DFT results

HfAs2Se2 (space group No. 166) by r2SCAN+rVV10 → V/N 25.6 Å3/atom
Fr2ZnF4 (space group I4/mmm) by r²SCAN → V/N 20.0 Å3/atom
KBiF4 (space group No. 141) by HSE12s → V/N 16.2 Å3/atom
YCuTe2 (space group No. 12) by HSE06 → V/N 28.1 Å3/atom